We ran r²SCAN+U on Ba₂NiTeO₆ in R-3m and found that its unit cell volume (hexagonal axes, Z = 6) is 839.4 Å³.

When Ti₃C₂N in I4/mmm is calculated with SevenNet-l3i5 (machine-learned potential), the unit cell volume (Z = 2) is 120.6 Å³.

We ran hybrid DFT (HSE06) on ilmenite ZnSnO₃ and found that its unit cell volume (hexagonal axes, 30 atoms) is 342.6 Å³.

When C10H10Br2CdN2 in Pnnm is calculated with r²SCAN+rVV10, the unit cell volume is 602.0 Å³ and the number of formula units Z is 2.

When Cu₃V₄WO₁₆ in P-1 is calculated with r²SCANh, the unit cell volume is 488.6 Å³ and the number of formula units Z is 2.

We ran optB88-vdW on Ni₄Mn₃Al in Im-3m and found that its unit cell volume is 195.2 Å³ and its number of atoms in the cell is 16.

We ran DFT (LDA) on ZrSn₂S₆ in R-3 and found that its unit cell volume (hexagonal axes, 27 atoms) is 583.2 Å³.

We ran r²SCAN+SOC on La₃YO in Pm-3m and found that its unit cell volume (Z = 1) is 140.0 Å³.